AgZnGaTe3 [Cm] by r2SCAN + spin-orbit coupling (remark: The undoped crystal's own electrons and holes change the coefficient by 10 μV/K or more up to 10¹⁸ per cm³ at 600 K and up to 10¹⁹ at 900 K, and the second set's often at heavier doping and lower temperature too. Those values, of which some even have their sign reversed, hang on the gap, and on giving electrons and holes the same relaxation time. r2SCAN usually makes a gap too narrow. HSE06 gives these bands a gap of 0.83 eV) => S (undoped, τ ∝ 1/DOS, 300 K) -690 μV/K, S (undoped, τ ∝ 1/DOS, 600 K) -340 μV/K, S (undoped, τ ∝ 1/DOS, 900 K) -224 μV/K
BaTe2 [Pnma] by r2SCAN + spin-orbit coupling (remark: The undoped crystal's own electrons and holes change the coefficient by 10 μV/K or more up to 10¹⁸ per cm³ at 600 K and up to 10¹⁹ at 900 K, and the second set's often at heavier doping and lower temperature too. Those values, of which some even have their sign reversed, hang on the gap, and on giving electrons and holes the same relaxation time. r2SCAN usually makes a gap too narrow. HSE06 gives these bands a gap of 0.76 eV) => S (undoped, τ ∝ 1/DOS, 300 K) -410 μV/K, S (undoped, τ ∝ 1/DOS, 600 K) -282 μV/K, S (undoped, τ ∝ 1/DOS, 900 K) -223 μV/K
Cd2P3I [C2/c] by HSE06 + spin-orbit coupling => S (undoped, τ ∝ 1/DOS, 900 K) -937 μV/K